Formula; Symmetry; Functional; Result
rhombohedral magnesium indium sulfide (MgIn2S4); R-3m, no. 166; r2SCAN+rVV10; "V_zz(Mg) 0.26 ×10²¹ V/m²; EFG asymmetry parameter η at the Mg site 0.00; modulus of the magnesium nuclear quadrupole coupling e²Qq/h 1.26 MHz; position of the highest-frequency peak in the magnesium NQR spectrum 0.378 MHz; V_zz(In) -11.3 ×10²¹ V/m²; EFG asymmetry parameter η at the In site 0.00"
rhombohedral CaCu3Se3 (calcium copper selenide); R-3, no. 148; r²SCAN; "V_zz(Ca) -0.36 ×10²¹ V/m²; EFG asymmetry parameter η at the Ca site 0.00; modulus of the calcium nuclear quadrupole coupling e²Qq/h 0.358 MHz; position of the highest-frequency peak in the calcium NQR spectrum 0.077 MHz; V_zz(Cu) 0.80 ×10²¹ V/m²; EFG asymmetry parameter η at the Cu site 0.90"
CoPd2; Pnma; r²SCAN; "V_zz(Co) 3.57 ×10²¹ V/m²; EFG asymmetry parameter η at the Co site 0.44; modulus of the cobalt nuclear quadrupole coupling e²Qq/h 36.3 MHz; position of the highest-frequency peak in the cobalt NQR spectrum 7.62 MHz"
Tl2GeI2Cl2; I4/mmm; r2SCAN+rVV10; "V_zz(I) 21.1 ×10²¹ V/m²; EFG asymmetry parameter η at the I site 0.00; modulus of the iodine nuclear quadrupole coupling e²Qq/h 351 MHz; position of the highest-frequency peak in the iodine NQR spectrum 105 MHz; V_zz(Cl) 12.2 ×10²¹ V/m²; EFG asymmetry parameter η at the Cl site 0.12"